We ran r²SCAN+rVV10 on BaCd2P2 in P-3m1 and found that its density is 5.56 g/cm³ and its E_coh is 3.15 eV/atom.
When CsLiCl2 in P3221 is calculated with r²SCAN+rVV10, the density is 2.79 g/cm³, the formation energy ΔEcp relative to the most competing phases is 17 meV atom⁻¹ and the E_coh is 3.47 eV/atom.
We ran GGA-PBEsol on YNb4TcOs4 in P4/mmm and found that its V/N is 17 Å³ per atom.
We ran r2SCAN meta-GGA on lead aluminate (PbAl2O4) in Ama2 (remark: without LO-TO splitting) and found that its top zone-centre optical mode is 892 cm⁻¹.
When MgTeO4 in P2/c is calculated with HSE06 hybrid DFT, the magnetic moment per atom is 0.0 μB per atom.
When perovskite barium zirconium trisulfide is calculated with r²SCAN+rVV10, the DOS effective mass of electrons mde is 0.52 m_e, the m*e along the lightest axis is 0.26 m_e, the electron effective mass in the heaviest direction is 0.58 m_e, the vertical energy gap from the conduction band edge to the next band up is 0.07 eV, the hole DOS mass is 3.36 m_e and the mh* along the lightest direction is 1.52 m_e.
We ran r²SCANh on CsLiTe in P4/nmm and found that its calculated band gap is 3.2 eV.
When YAg2 in I4/mmm is calculated with r2SCAN meta-GGA, the density is 7.94 g/cm³, the formation energy ΔEcp relative to the most competing phases is -41 meV atom⁻¹, the E_coh is 3.60 eV/atom and the density of states at the Fermi level is 0.38 per eV per atom.
When Ga-doped Ge with a doping level of 10^19.7 cm⁻³ and a growth temperature of 900 °C is calculated with VASP (PBEsol), the log10 of the hole concentration in cm⁻³ is 19.70, the acceptor ionization energy is 0.00790 eV and the thermodynamic supersaturation is -0.849 eV.
We ran r2SCAN meta-GGA on CuSO4 in P-1 and found that its magnetic moment per atom is 0.0 μB per atom.
When ThTc2Si2 in I4/mmm is calculated with r2SCAN meta-GGA, the density is 9.04 g/cm³, the formation energy ΔEcp relative to the most competing phases is -1 meV atom⁻¹, the E_coh is 6.25 eV/atom and the density of states at the Fermi level is 0.89 per eV per atom.
When LuNi4C in P6/mmm is calculated with r2SCAN meta-GGA, the density is 10.00 g/cm³, the formation energy ΔEcp relative to the most competing phases is 37 meV atom⁻¹, the E_coh is 5.36 eV/atom and the density of states at the Fermi level is 0.72 per eV per atom.
We ran HSE06@PBE on AlBN2 in P-4m2 (+4.5% shear strain between [001] and [100]) and found that its calculated band gap is 3.9 eV.
We ran r2SCAN meta-GGA on Ba2YTaO6 in I4/m and found that its density is 7.05 g/cm³, its formation energy ΔEcp relative to the most competing phases is -85 meV atom⁻¹ and its E_coh is 6.80 eV/atom.
We ran r²SCAN+rVV10 with independent particles and HSE06's gap, at 589 nm on NaAs2F7 in Imm2 (gap: HSE06, wavelength: 589, thickness: 500) and found that its refractive index at 589 nm (for photon energies below the direct gap) is 1.61 and its double refraction at 589 nm (if that is longer than the direct-gap wavelength) is 0.151.
When a two-dimensional structure of γ-gallium monoselenide in R3m (3 layers) is calculated with SevenNet-l3i5+D3(BJ) (machine-learned potential), the cleavage energy is 0.3 J/m^2.